With r2SCAN meta-GGA, we obtain for the (001) intermetallic TaPd surface [No. 129] (outermost layer Pd, subsurface Ta) a surface energy γ of 1.95 J/m2. Calculations on O vacancy in Li4TaNb3O12 [R3] (site 9b at 0.01 0.38 0.47) with HSE06 hybrid DFT (remark: further charges may be stable) yield a zero-phonon line energy E_ZPL for capture of a hole by the defect with charge +1 of 4.12 eV, a Franck–Condon shift for hole capture at charge +1 of 1.11 eV, a mean phonon energy Eph for capture of a hole by the +1 charge state of 72 meV, a lower limit on the Huang–Rhys factor for hole capture by a center of charge +1 of 15.3, a classical barrier height Eb for nonradiative h⁺ capture at q = +1 of 2.05 eV and a peak emission energy Eem for hole capture at charge +1 (if radiative) of 3.01 eV. With r2SCAN and r2SCAN+rVV10, we obtain for Sn2OF2 [No. 12] a maximum polar-mode LO frequency ωLO of 639 1/cm. With r2SCAN meta-GGA, we obtain for Zr3TiGa2 [Cmmm] a Zr 4d projected DOS at the Fermi level (states/eV per Zr atom) of 0.76, a Ti 3d projected DOS at the Fermi level (states/eV per Ti atom) of 0.70, a Ga 4s projected DOS at the Fermi level (states/eV per Ga atom) of 0.013 and a Ga 4p projected DOS at the Fermi level (states/eV per Ga atom) of 0.27. With HSE06 hybrid DFT, we obtain for BaFe2CmO5 [No. 123] a largest absolute value of the integrated magnetization in a Cm atomic sphere of 6.55 Bohr magnetons and a largest sphere-integrated Fe moment magnitude of 3.76 Bohr magnetons. Calculations on the 121Sb Mössbauer spectrum of Sc2Ca2Sb2O [No. 139] with r2SCAN meta-GGA yield a Sb Mössbauer shift δ (w.r.t. InSb) of 1.91 mm/s, a Sb quadrupole coupling constant of -1.38 mm/s, an electric field gradient (EFG) Vzz at antimony nuclei of 3.16 ×10²¹ V/m² and an EFG asymmetry parameter η at the Sb site of 0.14. Calculations on the (110) surface of SrGeO3 [Pm-3m] (ending in half a plane of O over SrGeO, from the bulk band edges) with r2SCAN meta-GGA yield a surface ionization potential (IP) of 7.30 eV. With r2SCAN meta-GGA, we obtain for the (001) face of titanium ruthenium oxide (Ti3RuO8) [No. 71] (outermost layer 2 O, subsurface Ti3RuO4) a workfunction of 5.91 eV. Calculations on AuS [C2/m] with HSE06+SOC yield an intrinsic Seebeck coefficient along the direction of highest electrical conductivity at 600 K of -274 μV/K, an intrinsic Seebeck coefficient along the direction of highest electrical conductivity at 900 K of -219 μV/K, an undoped Seebeck coefficient along the second-best conducting direction at 600 K of -520 μV/K, an undoped Seebeck coefficient along the second-best conducting direction at 900 K of -361 μV/K, a 600 K undoped thermopower along the axis of third-highest σ of 315 μV/K and a 900 K undoped thermopower along the axis of third-highest σ of 238 μV/K. With DFT (PBEsol), we obtain for Sn substituting for Bi in CaCuBi [P63mc] (1 in 8) a lattice constant a of 4.574 angstrom, a lattice parameter c of 7.553 angstrom, an average distance from the dopant site to its 10 nearest neighbors of 3.002 angstrom and a change in average atomic volume of -0.599 %. Calculations on a neutral O vacancy (V_{O}) (site 1 of 6) in cadmium zinc oxide (CdZn2O3) [No. 6] (24-atom cell, μi = μi(pure element)) with r2SCAN meta-GGA yield a formation enthalpy of 2.94 eV. Calculations on Y3CrAl3Ge2 [P-62m] with r2SCAN meta-GGA yield a calculated Eg of 0.00 eV.